{"compound": "C6H3B3F9K3", "space_group": "P-1", "system": "(011) surface, ending in F over F, half a plane of K, BF, H and F", "method": "r2SCAN+rVV10", "vertical relaxation of surface fluorine (negative towards the centre of the slab) [angstrom]": 0.04}
{"compound": "Mn3As (010)", "space_group": "Cmcm", "system": "Mn termination above As", "method": "r2SCAN", "vertical relaxation of surface manganese (negative towards the centre of the slab) [angstrom]": -0.17}
{"compound": "strontium vanadate fluorapatite (Sr5V3O12F)", "system": "(10-11)-oriented surface, half a plane of O termination above Sr, O, half a plane of O and SrVO", "method": "r2SCAN", "vertical relaxation of surface oxygen (negative towards the centre of the slab) [angstrom]": -0.07}
{"compound": "Bi6MgO8(SO4)2", "space_group": "C2", "system": "(100) surface, ending in O over O", "method": "r2SCAN", "vertical relaxation of surface oxygen (negative towards the centre of the slab) [angstrom]": -0.13}
{"compound": "AlB2-type YbB2 (10-11)", "system": "B termination above Yb", "method": "r2SCAN", "vertical relaxation of surface boron (negative towards the centre of the slab) [angstrom]": -0.31}
{"compound": "LaY5S6", "space_group": "C2/m", "system": "(131) surface, ending in LaY5S6 over LaY5S6", "method": "r2SCAN", "vertical relaxation of surface yttrium (negative towards the centre of the slab) [angstrom]": -0.19, "vertical relaxation of surface lanthanum (negative towards the centre of the slab) [angstrom]": -0.05}